Calculated properties

Formula & Space group & Functional & Remark & Result \\
\hline
TiPdGe & P-62m & PBEsol & - & cell volume 137.2 Å³; number of atoms in the cell 9; volume per atom 15.25 Å³ \\
TiNbMoCu & Pmmm & PBEsol & - & unit-cell volume 241.9 Å³; number of formula units Z 4 \\
LiI (lithium iodide) & No. 194 & RPBE+D3 & - & cell volume V (Z = 2) 108.5 Å³ \\
MnO3Tc & No. 2 & r2SCAN+U & - & volume of the conventional unit cell (Z = 2) 112.3 Å³ \\
GeSi7 & P-4m2 & PET-OMAD-S (machine-learned potential) & - & volume of the conventional unit cell 162.6 Å³; number of formula units Z 1; volume per atom 20.32 Å³ \\
BaSO4 (barium sulfate) & No. 62 & HSE06 & - & cell volume 353.3 Å³; number of atoms in the cell 24; volume per atom 14.72 Å³ \\
Ca26CdO27 & Fm-3m & r2SCAN0 & - & cell volume V 2938 Å³; number of formula units Z 4; volume per atom 13.60 Å³ \\
O4S2Ti3 & No. 12 & HSE06+D3(BJ) & - & unit-cell volume (Z = 2) 259.8 Å³ \\
L10 MnNi & No. 123 & HSE06 & - & unit cell volume (Z = 1) 25.93 Å³ \\
La2CrMoO8 & C2 & r2SCAN & doubtful & cell volume (24 atoms) 328.8 Å³ \\
GeIr3Si3Ti & No. 6 & PBE & - & volume of the unit cell (Z = 1) 122.4 Å³ \\
cubic distrontium silicide & - & PBEsol & - & cell volume V 429.8 Å³; number of atoms in the cell 12 \\
zinc-blende GeSi & No. 216 & SCAN & - & cell volume 170.7 Å³; number of formula units Z 4 \\
AsCs2Mg2P & No. 99 & PBEsol & - & unit cell volume 174.1 Å³; number of formula units Z 1 \\
Cd31ReTe24Se8 & Cmm2 & r2SCAN+rVV10 & - & conventional cell volume 4204 Å³; number of formula units Z 2 \\
CsCl-type MgRh & - & PBEsol & - & unit-cell volume 29.30 Å³; number of formula units Z 1 \\
Hg7S6Se & No. 44 & PBEsol & - & unit-cell volume (28 atoms) 727.8 Å³; volume per atom 25.99 Å³ \\
O6SnSrTi2 & No. 123 & r2SCAN & - & conventional cell volume (10 atoms) 120.2 Å³ \\
Pd2Sn2Y & No. 129 & SG4 & - & unit cell volume 211.2 Å³; number of atoms in the cell 10 \\
Fe3N2 & No. 167 & SevenNet-0 (machine-learned potential) & - & cell volume (hexagonal axes, Z = 6) 264.6 Å³ \\
BCa3N3 & No. 123 & HSE06 & - & cell volume (Z = 1) 102.6 Å³ \\
Ag2Au6InSb & No. 5 & PET-OMat-S (machine-learned potential) & - & unit cell volume 382.0 Å³; number of atoms in the cell 20; volume per atom 19.10 Å³ \\
CoPd3Ni4 & P4/mmm & r2SCAN & - & volume of the conventional unit cell 98.96 Å³; number of atoms in the cell 8; volume per atom 12.37 Å³ \\
TiZrO4 & P21 & SevenNet-l3i5 (machine-learned potential) & - & volume of the conventional unit cell 132.8 Å³; number of formula units Z 2 \\
GeNi4Si3 & No. 6 & PET-OMat-S (machine-learned potential) & - & volume of the unit cell 99.98 Å³; number of formula units Z 1 \\
Au4Ge4La3Y & No. 12 & PET-OMat-S (machine-learned potential) & - & unit cell volume 564.2 Å³; number of formula units Z 2 \\
AgLiS4Sn2 & No. 42 & r2SCAN & - & unit cell volume 751.0 Å³; number of atoms in the cell 32 \\
CaZn3Al4 & P4/mmm & HSEsol & - & volume of the unit cell (8 atoms) 147.5 Å³ \\
Al2Ti & No. 65 & PET-OMAD-S (machine-learned potential) & - & unit cell volume (Z = 4) 186.6 Å³; volume per atom 15.55 Å³ \\
YAgSnS3 & Pnma & r2SCAN & - & unit cell volume 579.8 Å³; number of formula units Z 4 \\
MgSSeSn & No. 160 & PET-MAD-S 1.6 (machine-learned potential) & - & unit-cell volume (hexagonal axes) 271.8 Å³; number of atoms in the cell 12; volume per atom 22.65 Å³ \\
Sn2CGe & Pmn21 & CHGNet 0.3.0 (machine-learned potential) & - & unit-cell volume (8 atoms) 175.2 Å³ \\